With r2SCAN meta-GGA, we obtain for Zr3SiC2 (P63/mmc) a unit-cell volume (Z = 2) of 182.6 Å³.

Calculations on KAgF2 (P63/mmc) with DFT (PBEsol) yield a conventional cell volume of 129.6 Å³ and a number of atoms in the cell of 8.

Calculations on stannite Ag2CdGeSe4 with PBE0 yield a volume of the conventional unit cell (16 atoms) of 426.1 Å³ and a volume per atom of 26.63 Å³.

Calculations on K4Zn7Sn6Sb10 (R3c) with HSEsol yield a unit cell volume (hexagonal axes) of 4823 Å³ and a number of atoms in the cell of 162.

Calculations on CsKPa2Se6 (Fm-3m) with r²SCAN+rVV10 yield a cell volume of 1315 Å³ and a number of atoms in the cell of 40.

Calculations on NH4Mo3S6·NH3 (Pm) with r²SCAN+rVV10 yield a volume of the unit cell (18 atoms) of 240.1 Å³ and a volume per atom of 13.34 Å³.

Calculations on Li2TeIBr5 (Cm) with HSE06+D3 yield a unit cell volume (18 atoms) of 539.0 Å³.

Calculations on CdZn5STe3Se2 (Cm) with Stillinger-Weber (force field) yield a unit cell volume (Z = 2) of 619.8 Å³.

With r2SCAN meta-GGA, we obtain for Zr2RuN (P63/mmc) a unit-cell volume (8 atoms) of 121.3 Å³.

Calculations on TaSTe (F-43m) with AM05 yield a cell volume V (48 atoms) of 1149 Å³ and a volume per atom of 23.93 Å³.

Calculations on La2CoFeO6 (C2/m) with r²SCAN+U yield a volume of the unit cell (20 atoms) of 237.0 Å³ and a volume per atom of 11.85 Å³.

Calculations on TiMo (Cmmm) with rSCAN yield a unit-cell volume of 63.12 Å³, a number of formula units Z of 2 and a volume per atom of 15.78 Å³.